Simulation summary

When VPdTe$_{4}$ (Cm) is calculated with rVV10, the cell volume is 319.5 Å³ and the number of formula units Z is 2.

We ran GFN1-xTB (tight binding) on Ge$_{9}$C (Imm2) and found that its cell volume (20 atoms) is 434.8 Å³ and its volume per atom is 21.74 Å³.

We ran PBEsol on VCr$_{2}$Rh$_{5}$ (I4/mmm) and found that its cell volume is 207.3 Å³ and its number of formula units Z is 2.

When CoPtB2 (Amm2) is calculated with r²SCAN, the cell volume is 73.67 Å³, the number of formula units Z is 2 and the volume per atom is 9.209 Å³.

We ran r2SCAN+rVV10 on Sc$_{7}$As$_{3}$S$_{6}$ (P$\bar{3}$1m) and found that its cell volume (16 atoms) is 333.9 Å³.

When Na2TiMoO6 (#123) is calculated with PBE, the cell volume (10 atoms) is 117.4 Å³.

We ran PET-OMAD-S (machine-learned potential) on ZrNbCu$_{2}$Si$_{4}$ (P4mm) and found that its cell volume (Z = 1) is 115.5 Å³ and its volume per atom is 14.44 Å³.

When KOsO2(OH)2 (C2221) is calculated with r²SCAN, the cell volume (Z = 4) is 334.1 Å³.

When InAl$_{3}$As$_{2}$P$_{2}$ (Pmm2) is calculated with SCAN, the cell volume is 181.9 Å³ and the number of formula units Z is 1.

When MgMnSe$_{2}$ (P$\bar{4}$m2) is calculated with PET-OMat-S+D3(BJ) (machine-learned potential), the cell volume (4 atoms) is 100.4 Å³.

When CaCu4In (F-43m) is calculated with PBEsol, the cell volume (24 atoms) is 364.8 Å³ and the volume per atom is 15.20 Å³.

We ran r²SCAN on GeSiO$_{4}$ (P$\bar{4}$2$_{1}$m) and found that its cell volume is 102.4 Å³ and its number of formula units Z is 2.

When Sr2CaCu6(BO3)6 (C2) is calculated with r2SCAN+U, the cell volume (Z = 4) is 1583 Å³ and the volume per atom is 11.99 Å³.

We ran PBEsol on HfGa2 (Cmcm) and found that its cell volume (Z = 4) is 208.9 Å³ and its volume per atom is 17.41 Å³.

We ran PBEsol on BaHSCl (P63mc) and found that its cell volume is 199.3 Å³, its number of formula units Z is 2 and its volume per atom is 24.92 Å³.

We ran PET-MAD-S 1.6 (machine-learned potential) on Cu$_{6}$SnGa (Pmm2) and found that its cell volume (Z = 1) is 104.6 Å³.